## CdI2-type vanadium(IV) telluride (VTe2), -1.5% (0001) biaxial strain
PBEsol+DMFT results
electronic heat capacity coefficient: 16.623 mJ/(mol K²)